Task: estimate the r2SCAN result for nickeline (NiAs).
Answer: unit cell volume (Z = 2) 56.36 Å³

Q: What does PBE give for NbTaRb2S6 (Fm-3m)?
A: The unit cell volume is 937.1 Å³ and the number of atoms in the cell is 40.